Calculated properties

compound  symmetry  method  result
In2GaAlSb3As  No. 1  DFT (LDA)  unit cell volume (8 atoms) 233.0 Å³
Na15CuMo8O32  R-3m  DFT-r2SCAN  unit cell volume (hexagonal axes) 2208 Å³; number of atoms in the cell 168